Simulation summary

The H interstitial (H_i) in Zn3YN3 [P6_3/mmc, No. 194] (optimal growth conditions for forming the defect) was studied in r2SCAN with HSE06 band edges, where its formation energy with Fermi level at valence band top (charge +1) equals -0.06 eV, its formation energy with Fermi level at valence band top (charge 0) equals 1.78 eV and its formation energy with Fermi level at valence band top (charge -1) equals 3.98 eV. A Rb antisite on the Nd site (RbNd) in beta-Mo2NdRbO8 (optimal growth conditions for forming the defect) was studied in r2SCAN with HSE06 band edges, where its formation energy with Fermi level at valence band top (charge -1) equals 5.34 eV and its formation energy with Fermi level at valence band top (charge -2) equals 7.72 eV. A Ta antisite on the La site (TaLa) in Ta3LaO9 [Pnma, No. 62] (optimal growth conditions for forming the defect) was studied in r2SCAN with HSE06 band edges (remark: further charges may be stable), where its formation energy with Fermi level at valence band top (charge +2) equals -4.40 eV, its formation energy with Fermi level at valence band top (charge 0) equals 3.14 eV, its formation energy with Fermi level at valence band top (charge -1) equals 7.20 eV, its formation energy with Fermi level at valence band top (charge -2) equals 11.44 eV and its formation energy with Fermi level at valence band top (charge -3) equals 15.30 eV. A Zr-for-La substitution (ZrLa) in La2SrO4 [Fd-3m, No. 227] (optimal growth conditions for forming the defect) was studied in r2SCAN with HSE06 band edges (remark: further charges may be stable), where its formation energy with Fermi level at valence band top (charge +1) equals -3.83 eV.